Simulation summary

| formula | space group | case | functional | remark | result |
|---|---|---|---|---|---|
| PbLi₈O₆ | R3̄ | positive charge carriers (holes) | r²SCAN with spin–orbit coupling | - | peak τ-scaled power factor σS²/τ at 300 K 36 ×10¹⁰ W/(m K² s); peak τ-scaled power factor σS²/τ at 600 K 47 ×10¹⁰ W/(m K² s); peak τ-scaled power factor σS²/τ at 900 K 45 ×10¹⁰ W/(m K² s) |
| Sr₂MgB₂O₆ | R3̄m | CB electrons | HSE06 with spin–orbit coupling | - | peak τ-scaled power factor σS²/τ at 300 K 3.1 ×10¹⁰ W/(m K² s); peak τ-scaled power factor σS²/τ at 600 K 8.6 ×10¹⁰ W/(m K² s); peak τ-scaled power factor σS²/τ at 900 K 16 ×10¹⁰ W/(m K² s) |
| HfCs₂F₆ | P3̄m1 | CB electrons | HSE06 with spin–orbit coupling | - | peak τ-scaled power factor σS²/τ at 300 K 2.8 ×10¹⁰ W/(m K² s); peak τ-scaled power factor σS²/τ at 600 K 6.2 ×10¹⁰ W/(m K² s); peak τ-scaled power factor σS²/τ at 900 K 9.6 ×10¹⁰ W/(m K² s) |
| Ca₂GeSiN₄ | I4̄ | CB electrons | r²SCAN with spin–orbit coupling | - | peak τ-scaled power factor σS²/τ at 300 K 24 ×10¹⁰ W/(m K² s); peak τ-scaled power factor σS²/τ at 600 K 41 ×10¹⁰ W/(m K² s); peak τ-scaled power factor σS²/τ at 900 K 47 ×10¹⁰ W/(m K² s) |
| CaB₂C₂ | I4/mcm | positive charge carriers (holes) | HSE06 with spin–orbit coupling | - | peak τ-scaled power factor σS²/τ at 300 K 21 ×10¹⁰ W/(m K² s); peak τ-scaled power factor σS²/τ at 600 K 75 ×10¹⁰ W/(m K² s); peak τ-scaled power factor σS²/τ at 900 K 130 ×10¹⁰ W/(m K² s) |
| Ba5SeS4 | Immm | holes | r²SCAN with spin–orbit coupling | - | peak τ-scaled power factor σS²/τ at 300 K 17 ×10¹⁰ W/(m K² s); peak τ-scaled power factor σS²/τ at 600 K 33 ×10¹⁰ W/(m K² s); peak τ-scaled power factor σS²/τ at 900 K 49 ×10¹⁰ W/(m K² s) |
| Cs2NaTlF6 | Fm-3m | holes | r²SCAN with spin–orbit coupling | The holes are so heavy that they may hop rather than move in bands, which the calculation assumes | peak τ-scaled power factor σS²/τ at 300 K 14 ×10¹⁰ W/(m K² s); peak τ-scaled power factor σS²/τ at 600 K 17 ×10¹⁰ W/(m K² s); peak τ-scaled power factor σS²/τ at 900 K 18 ×10¹⁰ W/(m K² s) |
| GaInAsP | R3m | positive charge carriers (holes) | HSE06 with spin–orbit coupling | - | peak τ-scaled power factor σS²/τ at 300 K 5.4 ×10¹⁰ W/(m K² s); peak τ-scaled power factor σS²/τ at 600 K 18 ×10¹⁰ W/(m K² s); peak τ-scaled power factor σS²/τ at 900 K 33 ×10¹⁰ W/(m K² s) |
| BaSrSe₂O₈ | R3̄ | CB electrons | r²SCAN with spin–orbit coupling | - | peak τ-scaled power factor σS²/τ at 300 K 3.0 ×10¹⁰ W/(m K² s); peak τ-scaled power factor σS²/τ at 600 K 8.2 ×10¹⁰ W/(m K² s); peak τ-scaled power factor σS²/τ at 900 K 14 ×10¹⁰ W/(m K² s) |
| InTlS₂-III | - | CB electrons | r²SCAN with spin–orbit coupling | The undoped crystal's own electrons and holes change the coefficient by 10 μV/K or more up to 10¹⁸ per cm³ at 600 K and up to 10¹⁹ at 900 K, and the second set's often at heavier doping and lower temperature too. Those values hang on the gap, and on giving electrons and holes the same relaxation time. r2SCAN usually makes a gap too narrow. HSE06 gives these bands a gap of 0.82 eV | peak τ-scaled power factor σS²/τ at 300 K 4.8 ×10¹⁰ W/(m K² s); peak τ-scaled power factor σS²/τ at 600 K 12 ×10¹⁰ W/(m K² s); peak τ-scaled power factor σS²/τ at 900 K 27 ×10¹⁰ W/(m K² s) |
| pyrite-type FeSe₂ | - | positive charge carriers (holes) | r²SCAN with spin–orbit coupling | The undoped crystal's own electrons and holes change the coefficient by 10 μV/K or more up to 10¹⁸ per cm³ at 300 K, up to 10²⁰ at 600 K and up to 10²¹ at 900 K, and the second set's often at heavier doping and lower temperature too. Those values, of which some even have their sign reversed, hang on the gap, and on giving electrons and holes the same relaxation time. r2SCAN usually makes a gap too narrow. HSE06 gives these bands a gap of 1.55 eV; The holes are so heavy that they may hop rather than move in bands, which the calculation assumes | peak τ-scaled power factor σS²/τ at 300 K 19 ×10¹⁰ W/(m K² s); peak τ-scaled power factor σS²/τ at 600 K 22 ×10¹⁰ W/(m K² s); peak τ-scaled power factor σS²/τ at 900 K 20 ×10¹⁰ W/(m K² s) |
| HgCdSe2 | Pmn21 | holes | HSE06 with spin–orbit coupling | - | maximum power factor divided by relaxation time at 600 K with a Seebeck coefficient magnitude of at least 100 μV/K 15 ×10¹⁰ W/(m K² s) |
| NbTlOBr₄ | C2 | positive charge carriers (holes) | r²SCAN with spin–orbit coupling | - | maximum power factor divided by relaxation time at 300 K with a Seebeck coefficient magnitude of at least 100 μV/K 4.7 ×10¹⁰ W/(m K² s); maximum power factor divided by relaxation time at 600 K with a Seebeck coefficient magnitude of at least 100 μV/K 16 ×10¹⁰ W/(m K² s) |
| Ag2MgSiTe4 | I-42m | holes | HSE06 with spin–orbit coupling | - | peak τ-scaled power factor σS²/τ at 300 K 8.8 ×10¹⁰ W/(m K² s); peak τ-scaled power factor σS²/τ at 600 K 27 ×10¹⁰ W/(m K² s); peak τ-scaled power factor σS²/τ at 900 K 46 ×10¹⁰ W/(m K² s) |
| InSbSe₃ | Cmc2₁ | positive charge carriers (holes) | HSE06 with spin–orbit coupling | - | maximum power factor divided by relaxation time at 300 K with a Seebeck coefficient magnitude of at least 100 μV/K 7.9 ×10¹⁰ W/(m K² s) |
| ZnHgSe₂ | Pna2₁ | positive charge carriers (holes) | r²SCAN with spin–orbit coupling | The undoped crystal's own electrons and holes change the coefficient by 10 μV/K or more up to 10¹⁸ per cm³ at 600 K and up to 10¹⁹ at 900 K, and the second set's often at heavier doping and lower temperature too. Those values, of which some even have their sign reversed, hang on the gap, and on giving electrons and holes the same relaxation time. r2SCAN usually makes a gap too narrow. HSE06 gives these bands a gap of 0.97 eV | peak τ-scaled power factor σS²/τ at 300 K 4.9 ×10¹⁰ W/(m K² s); peak τ-scaled power factor σS²/τ at 600 K 17 ×10¹⁰ W/(m K² s); peak τ-scaled power factor σS²/τ at 900 K 32 ×10¹⁰ W/(m K² s) |